First-principles data

formula; symmetry; method; number of interstitial electrons per formula unit
Sr5Ge2P; I4/mcm; r2SCAN meta-GGA; 0.34